Simulation summary

crystal & symmetry & case & method & result & experiment \\
\hline
Sr$_{4}$Pt$_{3}$Ge$_{5}$ & R3 & - & r²SCAN & volumetric mass density 7.34 g/cm^3; energy of cohesion 4.49 eV atom⁻¹; density of states at the Fermi energy 0.36 per eV per atom & - \\
GdBi$_{2}$O$_{4}$F & I$\bar{4}$m2 & - & r²SCAN & volumetric mass density 8.17 g/cm^3; energy above the lowest-energy combination of other phases 32 meV atom⁻¹; energy of cohesion 4.91 eV atom⁻¹ & - \\
AlSb & F-43m & +3% biaxial strain in the (001) plane & GGA-PBEsol & volumetric mass density 4.120 g/cm^3; ⟨d$_{NN}$⟩ 2.692 Å; distance from aluminum to the closest atom in its first coordination shell 2.692 Å; longest Al bond length in the first coordination shell 2.692 Å; ε$_{zz}$ (z normal to the (001) plane) -3.080 % & unstrained AlSb (F-43m): density = 4.26 g/cm³ (300 K) \\
strontium manganese trioxide & P6$_{3}$/mmc & - & r²SCAN & volumetric mass density 5.17 g/cm^3; energy above the lowest-energy combination of other phases 51 meV atom⁻¹; energy of cohesion 5.29 eV atom⁻¹ & - \\
TiMn$_{4}$BeGa$_{2}$ & R$\bar{3}$m & - & r²SCAN & volumetric mass density 6.42 g/cm^3; energy of cohesion 3.60 eV atom⁻¹; density of states at the Fermi energy 0.40 per eV per atom & - \\
LiAc$_{2}$FeO$_{6}$ & Fm$\bar{3}$m & - & r2SCAN+U & volumetric mass density 8.58 g/cm^3; energy above the lowest-energy combination of other phases -65 meV atom⁻¹ & - \\
TlLaO2 & R-3m & - & r²SCAN & volumetric mass density 8.08 g/cm^3; energy of cohesion 5.36 eV atom⁻¹ & - \\
ZrN$_{2}$ & I4/mcm & - & r²SCAN & volumetric mass density 6.57 g/cm^3; energy above the lowest-energy combination of other phases 458 meV atom⁻¹; energy of cohesion 6.04 eV atom⁻¹; density of states at the Fermi energy 0.13 per eV per atom & - \\
Hf$_{3}$Ni$_{2}$Ge$_{3}$ & Cmcm & - & r2SCAN+rVV10 & volumetric mass density 11.49 g/cm^3; energy above the lowest-energy combination of other phases 24 meV atom⁻¹; energy of cohesion 6.02 eV atom⁻¹; density of states at the Fermi energy 0.44 per eV per atom & - \\
bismuth oxysulphide & Pnnm & - & rev-vdW-DF2 & volumetric mass density 8.95 g/cm^3; energy above the lowest-energy combination of other phases -36 meV atom⁻¹ & - \\
Rb2CuRhCl6 & Fm-3m & - & r2SCAN+rVV10 & volumetric mass density 4.03 g/cm^3; energy of cohesion 3.41 eV atom⁻¹ & - \\
Li$_{2}$CaTiO$_{4}$ & Pmn2$_{1}$ & - & r²SCAN & volumetric mass density 2.92 g/cm^3; energy above the lowest-energy combination of other phases 31 meV atom⁻¹; energy of cohesion 5.59 eV atom⁻¹ & - \\
ScCrC2 & P63/mmc & - & GGA-PBE & volumetric mass density 4.86 g/cm^3; energy of cohesion 6.35 eV atom⁻¹; density of states at the Fermi energy 0.46 per eV per atom & - \\
Nd$_{2}$LuO$_{4}$I & P4/mmm & - & GGA-PBE & volumetric mass density 6.99 g/cm^3; energy above the lowest-energy combination of other phases 157 meV atom⁻¹ & - \\
LaBe2 & P6/mmm & - & GGA-PBE & volumetric mass density 4.52 g/cm^3; energy of cohesion 3.65 eV atom⁻¹; density of states at the Fermi energy 1.16 per eV per atom & - \\
L10 NiPd & P4/mmm & - & r²SCAN & volumetric mass density 10.63 g/cm^3; energy above the lowest-energy combination of other phases 50 meV atom⁻¹; energy of cohesion 4.34 eV atom⁻¹; density of states at the Fermi energy 1.29 per eV per atom & - \\